Formula; Space group; Theory; Result
NdRe4Si2; #58; DFT (r2SCAN); "minimum rhenium–silicon bond distance d_min 2.43 Å; minimum neodymium–silicon bond distance d_min 3.10 Å"
Ca3CuAl4; #59; DFT (r2SCAN); "minimum copper–aluminum bond distance d_min 2.52 Å; minimum calcium–copper bond distance d_min 2.87 Å"
ScPd9Te2; #123; DFT (r2SCAN); "shortest Pd–Pd bond length 2.80 Å; minimum scandium–palladium bond distance d_min 2.80 Å; minimum palladium–tellurium bond distance d_min 2.84 Å"
La2IrPt3Sn4; #115; DFT (r2SCAN); "minimum platinum–tin bond distance d_min 2.62 Å; minimum iridium–tin bond distance d_min 2.66 Å; minimum lanthanum–tin bond distance d_min 3.47 Å"
Na3AgU2Se6; #12; r2SCAN+rVV10; "minimum uranium–selenium bond distance d_min 2.83 Å; minimum sodium–selenium bond distance d_min 2.92 Å; minimum silver–selenium bond distance d_min 2.94 Å"
EuCdSn; #186; DFT (r2SCAN); "minimum cadmium–tin bond distance d_min 2.93 Å; minimum europium–cadmium bond distance d_min 3.26 Å"
Rb4SnS4; P-43n; r2SCAN+rVV10; "minimum tin–sulfur bond distance d_min 2.39 Å; minimum rubidium–sulfur bond distance d_min 3.29 Å"
MoSeCl3; C2/c; r2SCAN+U+rVV10; "shortest Se–Se bond length 2.28 Å; minimum molybdenum–chlorine bond distance d_min 2.37 Å"